Within r2SCAN+U, the calcium copper zinc oxide Ca7Cu16ZnO32 in P-4 is found to have a volume of the conventional unit cell of 602.0 Å³, a number of atoms in the cell of 56 and a volume per atom of 10.75 Å³.
chalcopyrite-type LiN2P was studied in HSE06, where its volume of the conventional unit cell (Z = 4) equals 147.7 Å³.
Within N12, CaN2Si2Sr in P21/m is found to have a volume of the conventional unit cell of 191.4 Å³ and a number of formula units Z of 2.
Within r2SCAN, the calcium zinc germanide Ca2Zn6Ge3 in P-62m is found to have a volume of the conventional unit cell of 204.9 Å³ and a number of formula units Z of 1.
Within OFR2, A15 RhV3 is found to have a volume of the conventional unit cell of 105.8 Å³, a number of atoms in the cell of 8 and a volume per atom of 13.23 Å³.
the Nb-Rh-Au compound NbRhAu in I4mm was studied in PET-MAD-S 1.6 (machine-learned potential), where its volume of the conventional unit cell (6 atoms) equals 98.43 Å³.
L12 Rh3Sc was studied in r2SCAN+rVV10, where its volume of the conventional unit cell (Z = 1) equals 59.02 Å³.
the copper selenide Cu3Se2 in R32 was studied in SevenNet-l3i5 (machine-learned potential), where its volume of the conventional unit cell (hexagonal axes, Z = 3) equals 255.0 Å³.
Within PBEsol, the neodymium zinc silicide NdZn2Si2 in I4/mmm is found to have a volume of the conventional unit cell of 172.8 Å³ and a number of formula units Z of 2.
Within r2SCAN, the Fe-Co-Cu compound Fe8Co3Cu in P4/mmm is found to have a volume of the conventional unit cell (Z = 1) of 137.9 Å³.
Fr4Pd2SbAs in Amm2 was studied in PET-MAD-S 1.6 (machine-learned potential), where its volume of the conventional unit cell (16 atoms) equals 618.3 Å³ and its volume per atom equals 38.65 Å³.
BInNP in Pmm2 was studied in rev-vdW-DF2, where its volume of the conventional unit cell equals 144.3 Å³ and its number of atoms in the cell equals 8.
the Ba-Mg-Al compound Ba2Mg14Al3 in R-3m was studied in r2SCAN, where its volume of the conventional unit cell (hexagonal axes) equals 1414 Å³ and its number of formula units Z equals 3.
Within SOGGA, AsIn4P2Sb in I-4 is found to have a volume of the conventional unit cell (16 atoms) of 445.8 Å³.
Within SevenNet-l3i5 (machine-learned potential), WAl12 in Im-3 is found to have a volume of the conventional unit cell of 437.3 Å³ and a number of atoms in the cell of 26.
Within r2SCAN, the La-Au-In compound La2Au2In3 in C2/m is found to have a volume of the conventional unit cell of 355.6 Å³, a number of atoms in the cell of 14 and a volume per atom of 25.40 Å³.
Within r2SCAN, the potassium manganese oxide K2MnO4 in Pnma is found to have a volume of the conventional unit cell of 457.2 Å³ and a number of formula units Z of 4.
the potassium magnesium lutetium hydride KMgLuH6 in P3m1 was studied in r2SCAN, where its volume of the conventional unit cell equals 92.50 Å³ and its number of formula units Z equals 1.
w-BN in P63mc was studied in r2SCAN+D3(BJ), where its volume of the conventional unit cell (4 atoms) equals 23.40 Å³ and its volume per atom equals 5.851 Å³.
Within r2SCAN, the Zr-Ni compound ZrNi in Pmma is found to have a volume of the conventional unit cell of 65.80 Å³ and a number of formula units Z of 2.
Within PBEsol, the indium gallium antimonide In3GaSb4 in Pm is found to have a volume of the conventional unit cell of 264.3 Å³ and a number of formula units Z of 1.
Within B3LYP, rock-salt NSc in Fm-3m is found to have a volume of the conventional unit cell of 92.48 Å³, a number of atoms in the cell of 8 and a volume per atom of 11.56 Å³.
Within r2SCAN, the hafnium molybdenum phosphide HfMoP in P-62m is found to have a volume of the conventional unit cell of 140.5 Å³ and a number of atoms in the cell of 9.
Within r2SCAN, the Zr-W compound Zr2W in C2/m is found to have a volume of the conventional unit cell of 245.1 Å³ and a number of formula units Z of 4.